Simulation summary

r²SCAN+U+rVV10 gives cubic Rb2CaMnCl6 (space group Fm-3m) a volume of 27.7 Å³/atom.

EAM (force field) gives tetragonal Ag7Cu3 (space group P4/mmm) a volume of 15.5 Å³/atom.